DFT results

Compound	Space group	Method	Result
discandium carbide	#164	r2SCAN	rms atomic displacement of scandium per Cartesian direction at 0 K 0.044 Å; rms atomic displacement of carbon per Cartesian direction at 0 K 0.059 Å
La2Ta2O7F2	#12	r2SCAN	rms atomic displacement of lanthanum per Cartesian direction at 0 K 0.032 Å; rms atomic displacement of tantalum per Cartesian direction at 0 K 0.027 Å; rms atomic displacement of oxygen per Cartesian direction at 0 K 0.058 Å; rms atomic displacement of fluorine per Cartesian direction at 0 K 0.063 Å
Y2O2(O2)	C2/m	r2SCAN	rms atomic displacement of yttrium per Cartesian direction at 0 K 0.034 Å; rms atomic displacement of oxygen per Cartesian direction at 0 K 0.055 Å
Ni20Ga3B6	#225	r2SCAN	rms atomic displacement of nickel per Cartesian direction at 0 K 0.039 Å; rms atomic displacement of gallium per Cartesian direction at 0 K 0.042 Å; rms atomic displacement of boron per Cartesian direction at 0 K 0.057 Å
CuAlTiS4	#74	r2SCAN	rms atomic displacement of copper per Cartesian direction at 0 K 0.048 Å; rms atomic displacement of aluminum per Cartesian direction at 0 K 0.055 Å; rms atomic displacement of titanium per Cartesian direction at 0 K 0.052 Å; rms atomic displacement of sulfur per Cartesian direction at 0 K 0.049 Å
Na3GaB4O9	#11	r2SCAN	rms atomic displacement of sodium per Cartesian direction at 0 K 0.066 Å; rms atomic displacement of gallium per Cartesian direction at 0 K 0.038 Å; rms atomic displacement of boron per Cartesian direction at 0 K 0.052 Å; rms atomic displacement of oxygen per Cartesian direction at 0 K 0.056 Å
zircon-type EuCrO4	-	r2SCAN	rms atomic displacement of europium per Cartesian direction at 0 K 0.034 Å; rms atomic displacement of chromium per Cartesian direction at 0 K 0.038 Å; rms atomic displacement of oxygen per Cartesian direction at 0 K 0.064 Å
La2OS2	P21/c	r2SCAN	rms atomic displacement of lanthanum per Cartesian direction at 0 K 0.035 Å; rms atomic displacement of oxygen per Cartesian direction at 0 K 0.059 Å; rms atomic displacement of sulfur per Cartesian direction at 0 K 0.053 Å